Simulation summary

optB88-vdW predicts that chalcopyrite CuInS2 [I-42d] has a cell volume (Z = 4) of 348.8 Å³ and a volume per atom of 21.80 Å³.
r²SCAN gives CsKNiCl5 [Imm2] a cell volume (16 atoms) of 488.4 Å³.
PET-OMat-S+D3(BJ) (machine-learned potential) gives sulvanite Cu3NbS4 [P-43m] a cell volume (8 atoms) of 156.5 Å³.
r²SCAN predicts that NiRh4Ir5 [P4/mmm] has a cell volume (10 atoms) of 136.4 Å³.
PET-MAD-S 1.6 (machine-learned potential) predicts that Rb4SnS4 [P-43m] has a cell volume of 306.3 Å³ and a number of formula units Z of 1.
SevenNet-l3i5 (machine-learned potential) predicts that TiZnMg2 [P4/mmm] has a cell volume (Z = 1) of 73.13 Å³ and a volume per atom of 18.28 Å³.
GGA-PBEsol predicts that Ag3NbS2Te2 [Cmm2] has a cell volume (16 atoms) of 453.4 Å³.
r2SCAN+rVV10 gives α-MoO3 a cell volume (Z = 4) of 197.8 Å³ and a volume per atom of 12.36 Å³.
HSE gives MgCd2Hg2Se5 [I-4m2] a cell volume of 572.8 Å³, a number of formula units Z of 2 and a volume per atom of 28.64 Å³.
RPBE+D3 predicts that ordered In0.5Ga0.5S [P6_3mc] has a cell volume (8 atoms) of 196.9 Å³.
GGA-PBEsol predicts that Cs2PbCuBr6 [Fm-3m] has a cell volume of 1291 Å³, a number of atoms in the cell of 40 and a volume per atom of 32.29 Å³.
GGA-PBE predicts that ThIrAs [I4_1md] has a cell volume (Z = 4) of 259.2 Å³.
r²SCAN predicts that Al2Ge [Pmma] has a cell volume of 334.4 Å³, a number of atoms in the cell of 18 and a volume per atom of 18.58 Å³.
GGA-PBE gives spinel MgLu2Se4 a cell volume (56 atoms) of 1532 Å³ and a volume per atom of 27.35 Å³.
PBE+U gives Ba2GdBiO6 [Fm-3m] a cell volume (Z = 4) of 673.2 Å³ and a volume per atom of 16.83 Å³.
r²SCAN gives K2TeS2 [Cmc21] a cell volume (Z = 4) of 590.6 Å³.